DFT results

Crystal; Symmetry; Theory; Volume of the unit cell [Å³]; Number of atoms in the cell
K3SF; Pm-3m; TM; 124.3; 5